First-principles data

formula & symmetry & method & evGW0 direct band gap [eV] \\
\hline
Rb$_4$SnO$_4$ & P$\bar{1}$ & evGW0 from r²SCAN & 5.12 \\